DFT results

Crystal, Symmetry, System, Functional, ⟨δ⟩ relative to Ru metal [mm/s]
RuO4, P-43n, 99Ru Mössbauer spectrum, r2SCAN+rVV10, 1.07
CoRu4Al5 intermetallic, P4/mmm, Ru-99 Mossbauer data, DFT-r2SCAN, -0.37